First-principles data

Calculations on C14 TmOs₂ with r2SCAN meta-GGA yield a unit cell volume (Z = 4) of 209.2 Å³. Calculations on In₃Al₂GaN₆ [P31m, No. 157] with DFT (PBEsol) yield a unit cell volume (12 atoms) of 156.7 Å³.